Simulation summary

Formula; Space group; Theory; Result
trigonal KAgPtF₆; P3̄1c; DFT (r2SCAN); "distance to the convex hull 36 meV atom⁻¹; cohesive energy 3.51 eV atom⁻¹; ρ 5.57 g/cm3; SOC-corrected formation energy -1.896 eV atom⁻¹"
tetragonal LiAcOBr₂; P4/nmm; DFT (r2SCAN); "distance to the convex hull 33 meV atom⁻¹; cohesive energy 4.77 eV atom⁻¹; ρ 5.78 g/cm3; SOC-corrected formation energy -2.644 eV atom⁻¹"
triclinic C₁₁H₁₃N₅; P1̄; r2SCAN+rVV10; "distance to the convex hull 290 meV atom⁻¹; cohesive energy 4.73 eV atom⁻¹; ρ 1.32 g/cm3"
orthorhombic K₃LiSi₄; Pnma; DFT (r2SCAN); "distance to the convex hull 4 meV atom⁻¹; cohesive energy 3.02 eV atom⁻¹; ρ 1.72 g/cm3"